Calculated properties

When Bi on Se's site in Bi2Se3 (space group C2/m) (site 4i at 0.43 0 0.14, in the growth that favours it most) is calculated with r2SCAN+rVV10 with HSE06 band edges, the formation energy with the Fermi level at midgap is 0.65 eV.
We ran r2SCAN+rVV10 on C₈H₁₂BClN₄Se₂Zn (space group #2) and found that its C–H nearest-neighbor distance is 1.08 Å, its B–H nearest-neighbor distance is 1.21 Å, its C–N nearest-neighbor distance is 1.35 Å, its C–Se nearest-neighbor distance is 1.87 Å, its Zn–H nearest-neighbor distance is 2.03 Å and its Zn–Cl nearest-neighbor distance is 2.23 Å.